Simulation summary

We ran DFT (r2SCAN) on Hf2RuZn (P4/mmm) and found that its states at Fermi level with spin-orbit coupling is 0.27 per eV per atom and its cohesive energy with spin-orbit coupling is 5.43 eV/atom.
We ran PET-OMAD-S (machine-learned potential) on HP3-silicon(IV) sulfide (shear strain of +3.38% between the [110] and [001] directions) and found that its energy relative to the unstrained cell is 2.408 meV/atom and its shear stress is 1.044 GPa.
When spinel Y2MgS4 (Fd-3m) (at 300 K) is calculated with DFT (r2SCAN), the frequency below which heat is carried in 100 nm grains (50%) is 67 cm-1 and the frequency below which heat is carried in 100 nm grains (90%) is 187 cm-1.
We ran DFT (r2SCAN) on Al₆Y₂La (P6/mmm, hexagonal) and found that its states at the Fermi level per eV per atom of its element (La 5d) is 0.76, its states at the Fermi level per eV per atom of its element (La 4f) is 0.080, its states at the Fermi level per eV per atom of its element (Y 4d) is 0.75 and its states at the Fermi level per eV per atom of its element (Al 3p) is 0.24.
We ran hybrid DFT (HSE06) on AgSbTeO₆ (P-31c, trigonal) and found that its electronic permittivity is 3.63, its refractive index is 1.90, its birefringence is 0.186, its reflectance below the gap is 0.097 and its electronic polarisability is 13.8 Å³ per formula unit.
We ran DFT (r2SCAN) on ScTi2Ta (P4/mmm) and found that its field gradient Vzz (Sc) is -2.49 ×10²¹ V/m², its field gradient's asymmetry (Sc) is 0.00, its quadrupole coupling size (Sc) is 13.2 MHz, its highest NQR line (Sc) is 2.84 MHz, its field gradient Vzz (Ti) is 1.91 ×10²¹ V/m² and its field gradient's asymmetry (Ti) is 0.00.
When ordered Hg₀.₂Zn₀.₈Te (R3m, rhombohedral) is calculated with hybrid DFT (HSE06), the volume is 30 Å³ per atom.
When the cubic LiI (111)/rhombohedral Y₆WO₁₂ (10-11) heterointerface, fit 2 is calculated with r2SCAN+rVV10 with HSE06 band edges, the valence offset (film less substrate) is 0.864 eV and the conduction offset (film less substrate) is 1.41 eV.